Calculated properties

With MACE-MPA-0 (machine-learned potential), we obtain for Na2AlBZrO6 (space group R3m, No. 160) a unit cell volume (hexagonal axes, 33 atoms) of 430.1 Å³ and a volume per atom of 13.03 Å³.

Calculations on beta-Sb2Te3 (space group C2/m) with DFT (LDA) yield a unit cell volume (Z = 4) of 621.7 Å³.

Calculations on the Li-Cd-Pt-Sn compound LiCdPtSn (space group F-43m, No. 216) with DFT-PBEsol yield a unit cell volume (16 atoms) of 275.6 Å³.

With r2SCAN+rVV10, we obtain for K7O2Cl3 (space group I4/mmm) a unit cell volume of 662.4 Å³, a number of formula units Z of 2 and a volume per atom of 27.60 Å³.

Calculations on LiZr2PTe2 (space group R-3m, No. 166) with DFT-r2SCAN yield a unit cell volume (hexagonal axes) of 406.3 Å³ and a number of formula units Z of 3.

Calculations on the calcium zinc antimonide Ca2ZnSb2 (space group Ibam, No. 72) with r2SCAN+rVV10 yield a unit cell volume of 558.4 Å³ and a number of formula units Z of 4.

Calculations on MgTl2SiSe4 (space group I-42m, No. 121) with AM05 yield a unit cell volume (Z = 2) of 428.6 Å³.

With DFT-PBE, we obtain for Pb2SeS (space group P4/mmm) a unit cell volume of 114.7 Å³ and a number of atoms in the cell of 4.